Ca2ZnGe2 (space group C2/m) / r2SCAN / K0: 56 GPa
YZr2N3 (space group P-3m1, #164) / r2SCAN / K0: 231 GPa
PbFeO(BO3) (space group Pnma, #62) / r2SCAN0 / K0: 80 GPa
Ta2VS6 (space group Cm, #8) / r2SCAN+rVV10 / K0: 49 GPa
BaAuSn3 (space group I4mm, #107) / r2SCAN / K0: 56 GPa
La6Ir2Te3Se (space group C2/m, #12) / r2SCAN+rVV10 / K0: 64 GPa
Ca3In2O6 (space group Pmc21) / r2SCAN / K0: 129 GPa
La5SeS4 (space group Immm) / r2SCAN+rVV10 / K0: 85 GPa
C13H18N4S (space group P-1, #2) / r2SCAN+rVV10 / K0: 11 GPa
Mg6CoVO8 (space group P4/mmm, #123) / r2SCAN+U / K0: 172 GPa
RbGe3NbO9 (space group P-6c2, #188) / r2SCAN / K0: 70 GPa
C14H13N3OS (space group P-1, #2) / r2SCAN+rVV10 / K0: 12 GPa
BaZn6Si2 (space group P4/mmm) / r2SCAN / K0: 59 GPa
CaSn2O3 (space group Pnma) / r2SCAN+rVV10 / K0: 32 GPa
Sr7Ru2O12 (space group R32) / r2SCAN / K0: 98 GPa
ScMn4Ga8 (space group I4/mmm, #139) / r2SCAN / K0: 88 GPa